At the BLYP level, La3Hf2ScGa6 (Cmmm) (remark: doubtful: it includes the strain energy of another functional's geometry) shows a ΔH_mix relative to LaScGa₂ (P4/mmm) and LaHfGa₂ (P4/mmm) of 0.103 meV per atom.